Calculated properties

Task: estimate the r2SCAN result for the (130) surface of Ca3C3Cl2 in Cmcm (ending in Cl over Ca).
Answer: specific surface energy 0.57 J/m2

Task: estimate the r2SCAN result for ScAgSe₂ in P-3m1, no. 164.
Answer: me* (DOS) 1.6 m_0, NC (300 K) 4.8e+19 cm⁻³, energy distance from the lowest conduction band to the next 1.40 eV, hole mass 0.39 m_0, m*_DOS,h 0.69 m_0 and valence band effective density of states Nv at room temperature 1.5e+19 cm⁻³